Calculated properties

Q: What does r2SCAN+U+rVV10 give for Mn7Sb10O18Br8 (P-1)?
A: The closest Sb–O contact distance is 1.94 Å, the closest Mn–O contact distance is 1.99 Å and the closest Mn–Br contact distance is 2.64 Å.

Q: What does r2SCAN give for Ta6NbMo (Cmmm)?
A: The closest Ta–Mo contact distance is 2.82 Å, the closest Ta–Nb contact distance is 2.84 Å and the nearest-neighbour spacing d(Ta–Ta) is 2.84 Å.

Q: What does r2SCAN+rVV10 give for IrBr2F2 (Cmmm)?
A: The closest Ir–F contact distance is 1.94 Å and the closest Ir–Br contact distance is 2.45 Å.

Task: estimate the r2SCAN result for Sr2Pd3GaGe4 (P-4m2).
Answer: closest Pd–Ge contact distance 2.52 Å, closest Ga–Ge contact distance 2.61 Å and closest Sr–Ge contact distance 3.30 Å

Task: estimate the r2SCAN+rVV10 result for Rb2KUS4 (P2/m).
Answer: closest U–S contact distance 2.53 Å, closest K–S contact distance 3.09 Å and closest Rb–S contact distance 3.20 Å

Q: What does r2SCAN give for ZrO2 (C2/m)?
A: The closest Zr–O contact distance is 2.05 Å.

Task: estimate the r2SCAN result for MoCo2Zn2 (Cmmm).
Answer: closest Co–Zn contact distance 2.52 Å and closest Mo–Co contact distance 2.59 Å

Q: What does r2SCAN+rVV10 give for C12H12CuN12 (C2/c)?
A: The closest C–H contact distance is 1.08 Å, the nearest-neighbour spacing d(N–N) is 1.16 Å, the closest C–N contact distance is 1.32 Å, the nearest-neighbour spacing d(C–C) is 1.39 Å and the closest Cu–N contact distance is 1.93 Å.

Q: What does r2SCAN+U give for Ce4ThO9 (I-4)?
A: The closest Ce–O contact distance is 2.31 Å and the closest Th–O contact distance is 2.33 Å.

Task: estimate the r2SCAN result for AgWO4 (P2/c).
Answer: closest W–O contact distance 1.80 Å and closest Ag–O contact distance 2.10 Å

Q: What does r2SCAN+rVV10 give for Tl2EuCl8 (P2/c)?
A: The closest Tl–Cl contact distance is 2.49 Å and the closest Eu–Cl contact distance is 2.82 Å.

Q: What does r2SCAN give for Cs2CdF4 (I4/mmm)?
A: The closest Cd–F contact distance is 2.21 Å and the closest Cs–F contact distance is 2.98 Å.

Q: What does r2SCAN give for La3GaSi (P21/m)?
A: The closest Ga–Si contact distance is 2.58 Å and the closest La–Si contact distance is 3.20 Å.

Task: estimate the r2SCAN+rVV10 result for AlSBr (C2/m).
Answer: closest Al–Br contact distance 2.25 Å and closest Al–S contact distance 2.29 Å

Task: estimate the r2SCAN+rVV10 result for C6H14N2O9 (C2/c).
Answer: closest H–O contact distance 0.98 Å, closest H–N contact distance 1.03 Å, closest C–H contact distance 1.09 Å and closest C–O contact distance 1.21 Å

Q: What does r2SCAN give for Ag3Au2Zn3 (Pmmm)?
A: The closest Ag–Zn contact distance is 2.70 Å, the closest Au–Zn contact distance is 2.71 Å and the nearest-neighbour spacing d(Ag–Ag) is 2.82 Å.

Task: estimate the r2SCAN result for Cu2Al2Se3S (C2).
Answer: closest Al–S contact distance 2.28 Å, closest Cu–S contact distance 2.28 Å and closest Al–Se contact distance 2.39 Å

Q: What does r2SCAN give for La2Pt3Al5 (Ibam)?
A: The closest Pt–Al contact distance is 2.53 Å and the closest La–Pt contact distance is 3.19 Å.

Task: estimate the r2SCAN+rVV10 result for C9H9F3N2O3S (P21).
Answer: closest H–O contact distance 0.98 Å, closest H–N contact distance 1.04 Å, closest C–H contact distance 1.08 Å, closest C–O contact distance 1.22 Å, closest C–F contact distance 1.33 Å and closest C–N contact distance 1.37 Å

Q: What does r2SCAN+rVV10 give for Hg3GeTe2F6 (C2/m)?
A: The closest Ge–F contact distance is 1.81 Å and the closest Hg–Te contact distance is 2.65 Å.

Q: What does r2SCAN give for SrMg2PtSn (I4mm)?
A: The closest Pt–Sn contact distance is 2.64 Å, the closest Mg–Pt contact distance is 2.69 Å and the closest Sr–Sn contact distance is 3.46 Å.

Q: What does r2SCAN give for YPd5Au2 (Pbam)?
A: The closest Pd–Au contact distance is 2.77 Å, the nearest-neighbour spacing d(Pd–Pd) is 2.84 Å and the closest Y–Pd contact distance is 2.84 Å.

Q: What does r2SCAN give for Ba6Sr2Pt (Fm-3m)?
A: The closest Ba–Pt contact distance is 3.12 Å and the closest Ba–Sr contact distance is 4.53 Å.

Task: estimate the r2SCAN result for Nb2Mo8Mn (C2/m).
Answer: nearest-neighbour spacing d(Mo–Mo) 2.67 Å, closest Mo–Mn contact distance 2.71 Å and closest Nb–Mo contact distance 2.74 Å

Q: What does r2SCAN+rVV10 give for VMoSe4 (P-6m2)?
A: The closest V–Se contact distance is 2.49 Å and the closest Mo–Se contact distance is 2.53 Å.

Task: estimate the r2SCAN result for Y3RhGa3Ge2 (P-62m).
Answer: closest Rh–Ga contact distance 2.64 Å, closest Ga–Ge contact distance 2.74 Å and closest Y–Rh contact distance 2.85 Å

Task: estimate the r2SCAN result for Li4NbO4 (I4/m).
Answer: closest Li–O contact distance 1.92 Å and closest Nb–O contact distance 1.94 Å

Task: estimate the r2SCAN+rVV10 result for Cs2PoO3 (P-3).
Answer: closest Po–O contact distance 1.97 Å and closest Cs–O contact distance 3.01 Å

Q: What does r2SCAN+U+rVV10 give for CoBr3 (C2/m)?
A: The closest Co–Br contact distance is 2.51 Å.

Task: estimate the r2SCAN result for Ba3TaNb4O15 (P4/mbm).
Answer: closest Nb–O contact distance 1.97 Å, closest Ta–O contact distance 1.97 Å and closest Ba–O contact distance 2.81 Å

Q: What does r2SCAN give for Cr2S3 (P-1)?
A: The closest Cr–S contact distance is 2.32 Å.

Task: estimate the r2SCAN result for Na3BP2O8 (C2/c).
Answer: closest B–O contact distance 1.46 Å, closest P–O contact distance 1.50 Å and closest Na–O contact distance 2.24 Å